DFT results

BLYP gives Nb₇O₃₀W₆ (space group P3) a unit-cell volume of 609.2 Å³ and a number of atoms in the cell of 43. PET-OMat-S (machine-learned potential) gives GaIn₂Sb₃ (space group Imm2) a unit-cell volume of 411.1 Å³ and a number of formula units Z of 2. optB86b-vdW gives Y2NiPtC (space group P4/mmm) a unit-cell volume (Z = 1) of 87.56 Å³. r²SCAN gives Al₇Lu₃ (space group Cmmm) a unit-cell volume (Z = 2) of 386.6 Å³ and a volume per atom of 19.33 Å³. r²SCAN predicts that Cu₃PdPt (space group C2/m) has a unit-cell volume (Z = 4) of 260.6 Å³ and a volume per atom of 13.03 Å³. SevenNet-l3i5 (machine-learned potential) gives PuSe (space group Pm-3m) a unit-cell volume of 47.83 Å³ and a number of formula units Z of 1. GGA-PBEsol predicts that Ge₃Mg₂SbY₄ (space group Amm2) has a unit-cell volume of 451.3 Å³ and a number of atoms in the cell of 20. rev-vdW-DF2 predicts that InSbSeTe₂ (space group R3m) has a unit-cell volume (hexagonal axes, 15 atoms) of 451.3 Å³.